According to DFT-r2SCAN, CaNi2Si2 (space group P4/nmm) has a plasma frequency of 5.11 eV, a rms Fermi velocity of 5.56 ×10⁵ m/s, a resistivity times mean free path of 10.8 ×10⁻¹⁶ Ω m², a lowest plasma frequency of 3.71 eV, a highest plasma frequency of 5.68 eV and a resistivity times mean free path along best axis of 8.35 ×10⁻¹⁶ Ω m².
At the DFT-r2SCAN level, SrAg4Sb2 (space group R-3m) shows a plasma frequency of 2.28 eV, a rms Fermi velocity of 6.19 ×10⁵ m/s, a resistivity times mean free path of 62.5 ×10⁻¹⁶ Ω m², a lowest plasma frequency of 2.08 eV, a highest plasma frequency of 2.37 eV and a resistivity times mean free path along best axis of 59.0 ×10⁻¹⁶ Ω m².
At the DFT-r2SCAN level, CaNiCu11 (space group C2/m) shows a plasma frequency of 5.49 eV, a rms Fermi velocity of 6.37 ×10⁵ m/s, a resistivity times mean free path of 10.9 ×10⁻¹⁶ Ω m², a lowest plasma frequency of 5.28 eV, a highest plasma frequency of 5.68 eV and a resistivity times mean free path along best axis of 10.1 ×10⁻¹⁶ Ω m².
According to DFT-r2SCAN, LaCu2 (space group P6/mmm) has a plasma frequency of 5.28 eV, a rms Fermi velocity of 6.24 ×10⁵ m/s, a resistivity times mean free path of 11.4 ×10⁻¹⁶ Ω m², a lowest plasma frequency of 4.34 eV, a highest plasma frequency of 5.70 eV and a resistivity times mean free path along best axis of 9.96 ×10⁻¹⁶ Ω m².
At the DFT-r2SCAN level, Sc2TiCu (space group P4/mmm) shows a plasma frequency of 2.92 eV, a rms Fermi velocity of 2.47 ×10⁵ m/s, a resistivity times mean free path of 15.7 ×10⁻¹⁶ Ω m², a lowest plasma frequency of 2.40 eV, a highest plasma frequency of 3.15 eV and a resistivity times mean free path along best axis of 14.9 ×10⁻¹⁶ Ω m².
According to DFT-r2SCAN, TiCuAl (space group P-62m) has a plasma frequency of 2.40 eV, a rms Fermi velocity of 2.14 ×10⁵ m/s, a resistivity times mean free path of 19.5 ×10⁻¹⁶ Ω m², a lowest plasma frequency of 2.29 eV, a highest plasma frequency of 2.61 eV and a resistivity times mean free path along best axis of 17.7 ×10⁻¹⁶ Ω m².
According to DFT-r2SCAN, Y4P3Te (space group P63/mmc) has a plasma frequency of 2.75 eV, a rms Fermi velocity of 6.19 ×10⁵ m/s, a resistivity times mean free path of 41.0 ×10⁻¹⁶ Ω m², a lowest plasma frequency of 0.50 eV, a highest plasma frequency of 3.36 eV and a resistivity times mean free path along best axis of 27.9 ×10⁻¹⁶ Ω m².
At the DFT-r2SCAN level, Ca2Sc4As3O2 (space group I4/mmm) shows a plasma frequency of 2.60 eV, a rms Fermi velocity of 3.61 ×10⁵ m/s, a resistivity times mean free path of 28.0 ×10⁻¹⁶ Ω m², a lowest plasma frequency of 0.80 eV, a highest plasma frequency of 3.14 eV and a resistivity times mean free path along best axis of 19.4 ×10⁻¹⁶ Ω m².
At the DFT-r2SCAN level, Sc5BTe4 (space group I4/m) shows a plasma frequency of 2.12 eV, a rms Fermi velocity of 3.63 ×10⁵ m/s, a resistivity times mean free path of 44.0 ×10⁻¹⁶ Ω m², a lowest plasma frequency of 1.31 eV, a highest plasma frequency of 3.18 eV and a resistivity times mean free path along best axis of 21.8 ×10⁻¹⁶ Ω m².
According to DFT-r2SCAN, TiGaAl4 (space group Cmc21) has a plasma frequency of 3.85 eV, a rms Fermi velocity of 4.35 ×10⁵ m/s, a resistivity times mean free path of 15.3 ×10⁻¹⁶ Ω m², a lowest plasma frequency of 3.33 eV, a highest plasma frequency of 4.28 eV and a resistivity times mean free path along best axis of 12.7 ×10⁻¹⁶ Ω m².
At the DFT-r2SCAN level, Sc5Co4Si10 (space group P4/mbm) shows a plasma frequency of 2.98 eV, a rms Fermi velocity of 3.43 ×10⁵ m/s, a resistivity times mean free path of 20.5 ×10⁻¹⁶ Ω m², a lowest plasma frequency of 1.85 eV, a highest plasma frequency of 4.44 eV and a resistivity times mean free path along best axis of 9.79 ×10⁻¹⁶ Ω m².
At the r2SCAN+rVV10 level, K6TcP4 (space group P63mc) shows a plasma frequency of 0.79 eV, a rms Fermi velocity of 1.19 ×10⁵ m/s, a resistivity times mean free path of 100 ×10⁻¹⁶ Ω m², a lowest plasma frequency of 0.57 eV, a highest plasma frequency of 1.11 eV and a resistivity times mean free path along best axis of 50.1 ×10⁻¹⁶ Ω m².
At the DFT-r2SCAN level, HfGa3 (space group Pm-3m) shows a plasma frequency of 8.09 eV, a rms Fermi velocity of 10.9 ×10⁵ m/s and a resistivity times mean free path of 8.77 ×10⁻¹⁶ Ω m².
At the DFT-r2SCAN level, Sc8C4O (space group R-3m) shows a plasma frequency of 0.77 eV, a rms Fermi velocity of 1.18 ×10⁵ m/s, a resistivity times mean free path of 114 ×10⁻¹⁶ Ω m², a lowest plasma frequency of 0.66 eV, a highest plasma frequency of 0.82 eV and a resistivity times mean free path along best axis of 103 ×10⁻¹⁶ Ω m².
According to DFT-r2SCAN, YCoSiN (space group P4/nmm) has a plasma frequency of 3.41 eV, a rms Fermi velocity of 3.69 ×10⁵ m/s, a resistivity times mean free path of 16.9 ×10⁻¹⁶ Ω m², a lowest plasma frequency of 3.40 eV, a highest plasma frequency of 3.43 eV and a resistivity times mean free path along best axis of 16.0 ×10⁻¹⁶ Ω m².
At the DFT-r2SCAN level, V2Ir9Pt (space group P4/mmm) shows a plasma frequency of 5.06 eV, a rms Fermi velocity of 4.24 ×10⁵ m/s, a resistivity times mean free path of 9.30 ×10⁻¹⁶ Ω m², a lowest plasma frequency of 3.68 eV, a highest plasma frequency of 5.62 eV and a resistivity times mean free path along best axis of 7.66 ×10⁻¹⁶ Ω m².
According to DFT-r2SCAN, La2Pd3Ga4Sn (space group P-4m2) has a plasma frequency of 4.07 eV, a rms Fermi velocity of 4.96 ×10⁵ m/s, a resistivity times mean free path of 15.8 ×10⁻¹⁶ Ω m², a lowest plasma frequency of 2.29 eV, a highest plasma frequency of 4.72 eV and a resistivity times mean free path along best axis of 12.0 ×10⁻¹⁶ Ω m².
At the DFT-r2SCAN level, SrCo2GeAs (space group I4mm) shows a plasma frequency of 3.01 eV, a rms Fermi velocity of 3.76 ×10⁵ m/s, a resistivity times mean free path of 21.7 ×10⁻¹⁶ Ω m², a lowest plasma frequency of 2.98 eV, a highest plasma frequency of 3.02 eV and a resistivity times mean free path along best axis of 21.1 ×10⁻¹⁶ Ω m².
According to DFT-r2SCAN, NbSb (space group P213) has a plasma frequency of 3.22 eV, a rms Fermi velocity of 3.23 ×10⁵ m/s and a resistivity times mean free path of 15.7 ×10⁻¹⁶ Ω m².
According to DFT-r2SCAN, Ta2AuAl (space group Pmmm) has a plasma frequency of 4.20 eV, a rms Fermi velocity of 4.92 ×10⁵ m/s, a resistivity times mean free path of 15.0 ×10⁻¹⁶ Ω m², a lowest plasma frequency of 2.94 eV, a highest plasma frequency of 5.21 eV and a resistivity times mean free path along best axis of 10.5 ×10⁻¹⁶ Ω m².
At the DFT-r2SCAN level, AgAu6 (space group P4/mmm) shows a plasma frequency of 5.82 eV, a rms Fermi velocity of 11.1 ×10⁵ m/s, a resistivity times mean free path of 17.2 ×10⁻¹⁶ Ω m², a lowest plasma frequency of 5.61 eV, a highest plasma frequency of 5.92 eV and a resistivity times mean free path along best axis of 17.1 ×10⁻¹⁶ Ω m².
According to DFT-r2SCAN, Hf5FeCo4 (space group P4/mmm) has a plasma frequency of 4.17 eV, a rms Fermi velocity of 5.04 ×10⁵ m/s, a resistivity times mean free path of 14.8 ×10⁻¹⁶ Ω m², a lowest plasma frequency of 3.97 eV, a highest plasma frequency of 4.27 eV and a resistivity times mean free path along best axis of 14.0 ×10⁻¹⁶ Ω m².
According to DFT-r2SCAN, Pd2NbGa (space group P4/mmm) has a plasma frequency of 5.90 eV, a rms Fermi velocity of 5.89 ×10⁵ m/s, a resistivity times mean free path of 9.00 ×10⁻¹⁶ Ω m², a lowest plasma frequency of 5.41 eV, a highest plasma frequency of 6.13 eV and a resistivity times mean free path along best axis of 8.06 ×10⁻¹⁶ Ω m².
At the DFT-r2SCAN level, PtZn4 (space group I4/m) shows a plasma frequency of 6.61 eV, a rms Fermi velocity of 10.6 ×10⁵ m/s, a resistivity times mean free path of 12.5 ×10⁻¹⁶ Ω m², a lowest plasma frequency of 6.36 eV, a highest plasma frequency of 6.73 eV and a resistivity times mean free path along best axis of 12.1 ×10⁻¹⁶ Ω m².
At the DFT-r2SCAN level, CaNi4Ga8 (space group I4/mmm) shows a plasma frequency of 4.40 eV, a rms Fermi velocity of 6.02 ×10⁵ m/s, a resistivity times mean free path of 16.2 ×10⁻¹⁶ Ω m², a lowest plasma frequency of 3.71 eV, a highest plasma frequency of 4.71 eV and a resistivity times mean free path along best axis of 14.5 ×10⁻¹⁶ Ω m².
At the DFT-r2SCAN level, La2RhPt6B (space group R-3m) shows a plasma frequency of 3.72 eV, a rms Fermi velocity of 4.06 ×10⁵ m/s, a resistivity times mean free path of 15.5 ×10⁻¹⁶ Ω m², a lowest plasma frequency of 3.69 eV, a highest plasma frequency of 3.73 eV and a resistivity times mean free path along best axis of 15.0 ×10⁻¹⁶ Ω m².
At the DFT-r2SCAN level, NiPtAg2 (space group P4mm) shows a plasma frequency of 4.87 eV, a rms Fermi velocity of 4.96 ×10⁵ m/s, a resistivity times mean free path of 11.9 ×10⁻¹⁶ Ω m², a lowest plasma frequency of 3.37 eV, a highest plasma frequency of 5.46 eV and a resistivity times mean free path along best axis of 9.22 ×10⁻¹⁶ Ω m².
At the DFT-r2SCAN level, Au3Zn13 (space group Amm2) shows a plasma frequency of 7.14 eV, a rms Fermi velocity of 9.64 ×10⁵ m/s, a resistivity times mean free path of 10.3 ×10⁻¹⁶ Ω m², a lowest plasma frequency of 7.00 eV, a highest plasma frequency of 7.25 eV and a resistivity times mean free path along best axis of 9.95 ×10⁻¹⁶ Ω m².
According to DFT-r2SCAN, Mn2ZnN (space group R3m) has a plasma frequency of 2.20 eV, a rms Fermi velocity of 2.73 ×10⁵ m/s, a resistivity times mean free path of 31.2 ×10⁻¹⁶ Ω m², a lowest plasma frequency of 1.69 eV, a highest plasma frequency of 2.42 eV and a resistivity times mean free path along best axis of 26.6 ×10⁻¹⁶ Ω m².
According to DFT-r2SCAN, Fe8N (space group I4/mmm) has a plasma frequency of 2.89 eV, a rms Fermi velocity of 3.18 ×10⁵ m/s, a resistivity times mean free path of 21.7 ×10⁻¹⁶ Ω m², a lowest plasma frequency of 2.74 eV, a highest plasma frequency of 2.96 eV and a resistivity times mean free path along best axis of 21.5 ×10⁻¹⁶ Ω m².
According to DFT-r2SCAN, Sr3Ni2Zn2P4 (space group P-3m1) has a plasma frequency of 3.10 eV, a rms Fermi velocity of 4.42 ×10⁵ m/s, a resistivity times mean free path of 26.9 ×10⁻¹⁶ Ω m², a lowest plasma frequency of 0.11 eV, a highest plasma frequency of 3.80 eV and a resistivity times mean free path along best axis of 17.9 ×10⁻¹⁶ Ω m².
At the r2SCAN+U level, Ca2NiTaO6 (space group P21/m) shows a plasma frequency of 1.62 eV, a rms Fermi velocity of 2.59 ×10⁵ m/s, a resistivity times mean free path of 51.2 ×10⁻¹⁶ Ω m², a lowest plasma frequency of 1.36 eV, a highest plasma frequency of 1.79 eV and a resistivity times mean free path along best axis of 39.9 ×10⁻¹⁶ Ω m².